First-principles data

At the r2SCAN+rVV10 level, FH4NO4SSn (P21/c) shows a ΔHf of -1.3 eV atom⁻¹.